Tc2RuC [P-3m1] | anisotropic Eliashberg theory in r2SCAN | anisotropic Eliashberg Tc (r2SCAN): 2.4 K